Computed values

* Nb2Se (C2/m): r2SCAN energy above hull 0.0 meV/atom, cohesive energy 5.75 eV/atom, states at Fermi level 0.53 per eV per atom, unenhanced Sommerfeld coefficient 3.72 mJ/(mol K²), density 7.81 g/cm³
* Ru₅V₂P (Pbam, No. 55): r2SCAN energy above hull 0.0 meV/atom, cohesive energy 5.94 eV/atom, states at Fermi level 0.35 per eV per atom, unenhanced Sommerfeld coefficient 6.48 mJ/(mol K²), density 10.17 g/cm³
* Ir₃MoSi₅ (P3m1, No. 156): PBEsol+DMFT electronic heat capacity coefficient γ 2.871 mJ/(mol K²)
* NiB (Cmcm), +6.75% shear strain between [100] and [010]: PBEsol+DMFT electronic heat capacity coefficient γ 1.460 mJ/(mol K²)
* GaFeMnW (F4̄3m, No. 216): PBEsol+DMFT electronic heat capacity coefficient γ 1.256 mJ/(mol K²)
* CuPt₅Ti₆ (C2/m, No. 12): r2SCAN energy above hull 37 meV/atom, cohesive energy 5.88 eV/atom, states at Fermi level 0.66 per eV per atom, unenhanced Sommerfeld coefficient 18.6 mJ/(mol K²), density 12.07 g/cm³, formation energy with spin-orbit coupling -0.836 eV/atom
* TiCu3Zn4 (P4/mmm): r2SCAN energy above hull 57 meV/atom, cohesive energy 2.89 eV/atom, states at Fermi level 0.35 per eV per atom, unenhanced Sommerfeld coefficient 6.56 mJ/(mol K²), density 7.83 g/cm³
* amorphous Si35N33H21C11 at 2.278 g/cm³: r2SCAN+rVV10 (remark: a learned potential made the glass) vibrational entropy at 300 K 1.157 k_B per atom, zero-point energy 141 meV/atom
* ReAg₂RbBr₈ (P1̄, No. 2): r2SCAN+rVV10 energy above hull 49 meV/atom, cohesive energy 2.90 eV/atom, states at Fermi level 0.22 per eV per atom, unenhanced Sommerfeld coefficient 6.2 mJ/(mol K²), density 5.35 g/cm³, formation energy with spin-orbit coupling -0.644 eV/atom
* BiCo₂O₆ (P3̄1m, No. 162): PBEsol+DMFT electronic heat capacity coefficient γ 45.486 mJ/(mol K²)
* Li2HgGeSe4 (I-42m): r2SCAN+rVV10 isochoric heat capacity (50 K) 69.6 J/(mol K), isochoric heat capacity (100 K) 117.6 J/(mol K), isochoric heat capacity (200 K) 165.6 J/(mol K), isochoric heat capacity (298 K) 181.6 J/(mol K), isochoric heat capacity (600 K) 195.2 J/(mol K), isochoric heat capacity (1000 K) 197.6 J/(mol K)
* Rh₂Ta (Pnma, No. 62): r2SCAN isochoric heat capacity (50 K) 24.0 J/(mol K), isochoric heat capacity (100 K) 52.2 J/(mol K), isochoric heat capacity (200 K) 67.8 J/(mol K), isochoric heat capacity (298 K) 71.7 J/(mol K), isochoric heat capacity (600 K) 74.1 J/(mol K), isochoric heat capacity (1000 K) 74.4 J/(mol K)